First-principles data

compound & space group & system & functional & remark & result & expt. \\
\hline
Cu3Y5 & #123 & - & r²SCAN & - & 400–700 nm absorption cross section per volume of a sphere in water in the small-particle limit 30 μm²/μm³; 700–1350 nm absorption cross section per volume of a sphere in water in the small-particle limit 6.3 μm²/μm³ & - \\
ordered MgSn0.5Si0.5P2 & #82 & - & PET-OMAD-S (machine-learned potential) & - & VRH shear modulus G 29.07 GPa; Hill Young's modulus EH 76.08 GPa; highest zone-center phonon frequency of the computed cell 459.2 cm⁻¹; mixing energy relative to MgSiP2 and MgSnP2 in the I-42d structure 2.802 meV atom⁻¹; Poisson's ratio (Voigt–Reuss–Hill average) 0.309; isotropic aggregate VP 6.000 km s⁻¹ & - \\
SnGe3 & I-42d & - & GGA-PBEsol & - & density of states within about 0.2 eV of the Fermi energy 0.029 states/eV per atom & - \\
Au2La2Ca3 & #12 & - & r²SCAN & - & ρλ along the worst axis 56.7 ×10⁻¹⁶ Ω m² & - \\
IrSc2Ni3Ba6O18 & #166 & transition: Néel & HSE06 fit to orders & - & paramagnetic Curie temperature θp by energy-mapping analysis with HSE06 -118 K & - \\
Ni2Co4V & #1 & - & r²SCAN & - & N(EF) 0.84 per eV per atom & - \\
Ru5Sc6Sb & #71 & - & r²SCAN & - & D(EF) with spin-orbit interaction 0.33 per eV per atom & - \\
BiYO2I2 & #99 & - & rVV10 & - & harmonic mean of the directional hole effective masses 0.665 mₑ; VRH shear modulus G 21.86 GPa; Hill Young's modulus EH 54.85 GPa; C11 111.2 GPa; C12 35.76 GPa & - \\
MnNi3S4 & P-43m & -2.25% biaxial strain in the (110) plane, other dimensions held & GGA-PBEsol & - & lowest zone-center optical phonon frequency (negative if imaginary) 115.7 cm⁻¹ & - \\
Sc12Co6In & Im-3 & (411) surface & r²SCAN & - & surface energy σ 1.55 J/m^2 & - \\
SnCoMgLa2 & #123 & - & r²SCAN & - & intraband plasma frequency 3.25 eV; RMS Fermi velocity 5.05 ×10⁵ m/s; figure of merit ρ0λ 25.0 ×10⁻¹⁶ Ω m²; plasma frequency along the direction where it is lowest 2.57 eV; largest principal value of ωp 3.54 eV; electrical resistivity times electron mean free path (ρ·λ) for transport along the best axis 20.6 ×10⁻¹⁶ Ω m² & - \\
CsOH·2H2O & #29 & - & r2SCAN + SOC & - & spin-orbit-induced spin splitting in the valence band 2 meV; conduction-band spin splitting 0.00 meV & - \\
ordered InAs0.25P0.75 & #38 & - & r2SCAN+rVV10 & - & effective mass of electrons 0.07 mₑ & - \\
AlN & #160 & - & r²SCAN & - & phonon frequency ω of the mode with the highest Raman intensity 662 cm⁻¹; percentage contribution of the strongest mode to the total integrated Raman intensity 25; average ion-clamped dielectric constant 4.25 & AlN (P63mc): electronic permittivity 4.6 \\
brownmillerite Cr2Ca2O5 & - & - & r2SCAN+U & - & formation enthalpy -2.68 eV per atom & - \\
Ga3Ru2Ca2 & #12 & - & r²SCAN & - & absolute value of the nuclear quadrupole coupling constant of ruthenium 116 MHz; highest NQR transition frequency for Ru 33.7 MHz & - \\
spinel Ti2MgO4 & - & +1% equibiaxial strain in (110) & GFN1-xTB (tight binding) & - & lowest zone-center optical phonon frequency (negative if imaginary) 58.08 cm⁻¹ & - \\
InMg2CuS4 & #121 & mobile electrons & HSE06 + SOC & - & S (900 K, doping 1e+18 cm⁻³) -457 μV K⁻¹; S (900 K, doping 1e+19 cm⁻³) -263 μV K⁻¹; S (900 K, doping 1e+20 cm⁻³) -104 μV K⁻¹ & - \\
LaCe3Pt16In4 & P-43m & - & HSE & - & calculated band gap 0.00 eV & - \\
Cu4Nb5Si4 & #87 & - & r²SCAN & - & modulus of rigidity (G) 108 GPa; elastic modulus (E) 274 GPa & - \\
CdSb2 & #98 & holes in the valence band & r2SCAN + SOC & The undoped crystal's own electrons and holes change the coefficient by 10 μV/K or more up to 10¹⁸ per cm³ at 300 K, up to 10¹⁹ at 600 K and up to 10²⁰ at 900 K, and the second set's often at heavier doping and lower temperature too. Those values, of which some even have their sign reversed, hang on the gap, and on giving electrons and holes the same relaxation time. r2SCAN usually makes a gap too narrow. HSE06 gives these bands a gap of 0.34 eV & max. power factor/τ (T = 300 K) 25 ×10¹⁰ W/(m K² s); max. power factor/τ (T = 600 K) 60 ×10¹⁰ W/(m K² s); max. power factor/τ (T = 900 K) 78 ×10¹⁰ W/(m K² s) & - \\
Ga2Cu2Sc3 & #71 & - & r²SCAN & - & intraband plasma frequency 3.90 eV; RMS Fermi velocity 4.31 ×10⁵ m/s; figure of merit ρ0λ 15.4 ×10⁻¹⁶ Ω m²; plasma frequency along the direction where it is lowest 2.19 eV; largest principal value of ωp 5.66 eV; electrical resistivity times electron mean free path (ρ·λ) for transport along the best axis 8.09 ×10⁻¹⁶ Ω m² & - \\
interface of NaSbO3 with PbHf0.25Ti0.75O3 grown on CaZr0.5Ge0.5O3(001) & - & - & a dielectric-dependent hybrid + SOC & - & barrier height for holes going from NaSbO3 to PbHf0.25Ti0.75O3 -2.19 eV; calculated bandgap of NaSbO3 3.59 eV; calculated bandgap of PbHf0.25Ti0.75O3 2.37 eV & - \\
UCu2Ra2S5 & #12 & - & r²SCAN & - & magnetic moment per atom 0.00 μ_B/atom & - \\